Computed values

Within r2SCAN, triclinic Gd2Pt12B5 (P1, triclinic) is found to have a density ρ of 16.11 g cm⁻³, a decomposition energy ΔE_d (compound minus competing phases) of 26 meV/atom, a crystal binding energy relative to isolated atoms of 6.27 eV per atom and a density of states at the Fermi level of 0.28 per eV per atom.
Within PBEsol, hexagonal TiWN2 (P-6m2, hexagonal) is found to have a Debye temperature (elastic) of 723.8 K.
Within r2SCAN, MgZr2In4Sn (I4/mmm) is found to have a density ρ of 7.33 g cm⁻³, a decomposition energy ΔE_d (compound minus competing phases) of 110 meV/atom, a crystal binding energy relative to isolated atoms of 3.50 eV per atom and a density of states at the Fermi level of 0.55 per eV per atom.
L12 HfRh3 (-3.6% biaxial strain in the (001) plane, other dimensions held) was studied in r2SCAN, where its density of states within about 0.2 eV of the Fermi energy equals 0.735 states/eV per atom, its average Fermi velocity equals 5.008 10⁵ m/s, its direction-averaged ω_p equals 6.546 eV, its free-carrier plasma energy in the ab plane equals 6.620 eV, its Drude plasma energy ħω_p along the c axis equals 6.395 eV and its (ρλ)_avg over directions equals 7.023 10⁻¹⁶ Ω m².
orthorhombic MnCrOs2O5F3 (Pmn21, orthorhombic) was studied in r2SCAN, where its maximum local magnetic moment equals 4.21 Bohr magnetons, its μ_0M_s equals 0.00 T, its spin polarization ratio at the Fermi energy (absolute value) equals 0.0 % and its E(lowest non-FM order) − E(FM) equals -13 meV per magnetic atom.
Within PBEsol, gamma titanium aluminide (at 8 GPa) (remark: without LO-TO splitting) is found to have an ω_max(Γ) of 347 1/cm.
hexagonal LaNiAs (P63/mmc, hexagonal) was studied in PBE, where its calculated energy gap equals 0.0 eV.
Within G0W0 with spin-orbit coupling, tetragonal ordered Mg0.5Zn0.5S (I-42d, tetragonal) is found to have a calculated energy gap of 4.5 eV.
tetragonal Ti2Nb3Ga3 (I4/m, tetragonal) was studied in r²SCAN, from the Fermi surface, where its mean plasma energy ħω_p equals 2.81 eV.
Within r2SCAN, BaYCuSe3 (Cmcm) is found to have a density ρ of 5.62 g cm⁻³, a decomposition energy ΔE_d (compound minus competing phases) of -60 meV/atom and a crystal binding energy relative to isolated atoms of 4.79 eV per atom.
Ga4Sb3P (P-43m) was studied in PBEsol, where its volume per atom equals 26 Å3/atom.
tetragonal Na9Li16Lu6Ir5 (P4mm, tetragonal) was studied in r2SCAN, where its E_f equals -0.3 eV per atom.